First-principles data

r2SCAN+rVV10 gives ZnCdHg$_2$S$_4$ (P$\bar{4}$2m, no. 111) a unit cell volume (8 atoms) of 189.8 Å³.
HSE06 hybrid DFT gives Ir$_3$PuB$_2$ (P6/mmm, no. 191) a unit cell volume of 79.94 Å³, a number of atoms in the cell of 6 and a volume per atom of 13.32 Å³.
DFT (PBEsol) gives Al$_2$Au$_2$Y (I4/mmm, no. 139) a unit cell volume (10 atoms) of 193.3 Å³.
HSE06 hybrid DFT predicts that CsIF (I4/mmm, no. 139) has a unit cell volume of 424.2 Å³, a number of formula units Z of 4 and a volume per atom of 35.35 Å³.
DFT (PBEsol) gives BaBiO2Br (I4mm) a unit cell volume of 220.1 Å³, a number of formula units Z of 2 and a volume per atom of 22.01 Å³.
BEEF-vdW predicts that In$_2$Ru$_2$LaB (P4/mmm, no. 123) has a unit cell volume of 115.3 Å³ and a number of atoms in the cell of 6.
MACE-MPA-0 (machine-learned potential) gives Al$_2$Pt$_2$CaMg (P$\bar{3}$m1, no. 164) a unit cell volume of 116.4 Å³ and a number of formula units Z of 1.
DFT (PBEsol) predicts that alpha-dirhodium trioxide has a unit cell volume (hexagonal axes, Z = 6) of 312.6 Å³.